Simulation summary

At the r²SCAN+rVV10 level, a-B10C58Si32 (ρ = 2.629 g/cm³) (remark: a learned potential made the glass) shows a Young's modulus of 264 GPa, a mean bond length of 1.805 Å, a formation energy of 0.360 eV/atom and a pressure of -5.7 GPa. According to r²SCAN+rVV10, a-Si0.56C0.1H0.34 (ρ = 2.097 g/cm³) (remark: a learned potential made the glass) has a Young's modulus of 84.5 GPa, a mean coordination of 4.02, a mean bond length of 2.283 Å, a formation energy of 0.130 eV/atom and a pressure of 3.0 GPa. According to r²SCAN+rVV10, amorphous Si38H29C21N12 at 2.510 g/cm³ (remark: a learned potential made the glass) has a Young's modulus of 188.026 GPa, a mean bond length of 1.866 Å, a formation energy of -0.185 eV/atom and a pressure of 0.222 GPa.